First-principles data

Compound; Symmetry; Functional; Remark; Result
tantalum molybdenum nitride (TaMoN); P4/nmm; MACE-MPA-0 (machine-learned potential); -; conventional cell volume (Z = 2) 73.50 Å³
radium lanthanum manganese oxide (RaLaMn₂O₆); P4/mmm; r2SCAN+U; -; "conventional cell volume 122.8 Å³; number of formula units Z 1; volume per atom 12.28 Å³"
CuZnO2; P4/nmm; GGA-PBEsol; -; conventional cell volume (Z = 2) 100.6 Å³
B2 RuZr; Pm-3m; RPBE; -; "conventional cell volume 35.59 Å³; number of formula units Z 1"
RhIn2; Fm-3m; rMS-RPBEl; -; "conventional cell volume 254.4 Å³; number of atoms in the cell 12"
Pb₂GeSn; P3m1; PET-OMat-S (machine-learned potential); -; "conventional cell volume 141.2 Å³; number of formula units Z 1"
tungsten telluride (WTe₂); R3m; rev-vdW-DF2; -; conventional cell volume (hexagonal axes, Z = 3) 232.5 Å³
NpAl3; Pm-3m; HSE; not the ground state; "conventional cell volume 76.50 Å³; number of formula units Z 1; volume per atom 19.13 Å³"
yttrium germanide (YGe₃); Cmcm; r²SCAN; -; "conventional cell volume (16 atoms) 330.8 Å³; volume per atom 20.67 Å³"
Mo-Ru compound Mo₂Ru₃; P3m1; PET-OMAD-S (machine-learned potential); -; "conventional cell volume 141.4 Å³; number of atoms in the cell 10"
silver chromium oxide (Ag₆Cr₂O₉); R-3; r²SCAN; -; conventional cell volume (hexagonal axes, 51 atoms) 724.7 Å³
lithium radium fluoride (LiRaF₃); P6₃/mmc; r2SCAN0; -; conventional cell volume (Z = 2) 133.6 Å³